## WSc2C2 [C2/c]
DFT-r2SCAN results
avg. Bader vol. (Sc): 10.9 Å³
avg. Bader vol. (W): 20.3 Å³
avg. Bader vol. (C): 13.9 Å³

## PuBaLiS3 [Cmcm]
DFT-r2SCAN results
avg. Bader vol. (Li): 3.4 Å³
avg. Bader vol. (Ba): 27.2 Å³
avg. Bader vol. (Pu): 20.5 Å³
avg. Bader vol. (S): 32.4 Å³